Compound & Symmetry & Method & Result \\
\hline
Mo$_{8}$P$_{5}$ & No. 6 & r2SCAN & second-order elastic constant C$_{11}$ 364 GPa; second-order elastic constant C$_{12}$ 174 GPa; second-order elastic constant C$_{13}$ 192 GPa; second-order elastic constant C$_{22}$ 373 GPa; second-order elastic constant C$_{23}$ 173 GPa; second-order elastic constant C$_{33}$ 378 GPa \\
YZrNi2P2 & P63/mmc & r2SCAN & second-order elastic constant C$_{11}$ 296 GPa; second-order elastic constant C$_{12}$ 123 GPa; second-order elastic constant C$_{13}$ 91.1 GPa; second-order elastic constant C$_{33}$ 220 GPa; second-order elastic constant C$_{44}$ 90.5 GPa \\